Formula, Space group, Case, Functional, Remark, Result
Pt6CuGa, Fm-3m, -, DFT (r2SCAN), -, density of states at the Fermi energy 0.99 per eV per atom
Sn2Cd3MgO8, Pm, "neutral cadmium-on-magnesium antisite, 56-site supercell, all Δμ = 0 relative to the elemental phases", DFT (r2SCAN), -, defect formation energy 3.1 eV
Ta3B4/N-terminated diamond (100) metal-semiconductor junction, -, -, DFT (r2SCAN), -, areal energy density of the interface 2.95 J/m²
VSc2C3, Pbam, -, DFT (r2SCAN), -, ρ × λ (worst axis) 36.3 ×10⁻¹⁶ Ω m²
Al2SiO5, Pnnm, "Cr substituting for Al (6-fold site), 1 in 8", DFT (r2SCAN), -, net spin magnetisation per cell 3 Bohr magnetons; largest single-site spin moment (m_max) 2.503 Bohr magnetons
InCd2AgS4, I-42m, missing cadmium atom, r2SCAN+rVV10 with HSE06 band edges, further charges may be stable, "E_ZPL (electron capture, initial charge -1) 0.83 eV; Franck–Condon relaxation energy on electron trapping by the -1 charge state 0.27 eV; average phonon energy for electron capture in charge state -1 26 meV; lower bound on the Huang–Rhys factor S for electron capture in charge state -1 10.6; configuration-coordinate crossing-point barrier for electron capture by the -1 charge state 0.29 eV; E_em (radiative e⁻ capture, initial charge -1) 0.56 eV"
Eu3Cu2Zn2P4, P-3m1, -, DFT (r2SCAN), -, logarithmic volume derivative of the magnetic moment 0.02; K 75.3 GPa
Ti8ON3, C2/m, -, DFT (r2SCAN), -, Fermi-surface variation of the superconducting energy gap Δ calculated with r2SCAN 32 %; coherence length ξ of the defect-free superconductor calculated with the r2SCAN functional 19 nm; clean-limit London penetration depth (r2SCAN) 80 nm; λ⟨ω²⟩ (r2SCAN) 899 meV²; r2SCAN logarithmically averaged phonon energy ħω_log 25.8 meV
Al2InF9, P321, -, DFT (r2SCAN), -, energy above the hull (EAH) 28 meV/atom; cohesive energy 4.94 eV atom⁻¹; density 3.85 g cm⁻³
ordered WSe0.5Te1.5, Pm, "2D form, 1 ML", r2SCAN+D3(BJ), -, cleavage energy E_cl 0.4 J/m²
SiAsS, P-1, -, HSE06 + spin-orbit coupling, -, thermopower of the undoped material at 900 K assuming DOS-proportional scattering -294 μV/K
Fe2Fr2Cl7, Cm, -, r2SCAN+U+rVV10, -, atomic volume 35 Å³ per atom
CdTa2, I4/mmm, -, SOGGA, -, computed E_gap 0.0 eV
BaSrC2O6, Pm, -, MACE-MPA-0 (machine-learned potential), -, S-wave velocity of the polycrystalline material 2.271 km s⁻¹; θ_D from elastic constants 305.7 K
Zn5Rb, P6/mmm, -, DFT (PBEsol), -, lowest Γ-point phonon frequency excluding acoustic modes (imaginary reported as negative) 68.68 1/cm; phonon-limited basal-plane resistivity at 300 K 76.77 μΩ-cm; e-ph resistivity at 300 K (I ∥ c) 16.21 μΩ-cm; electron-phonon interaction constant lambda 1.391; electron mean free path at 300 K 3.573 nm
palladium (111) on Sn-ended calcium stannate (010) (orthorhombic perovskite type), -, -, r2SCAN+rVV10, -, interface distance d_int 1.97 Å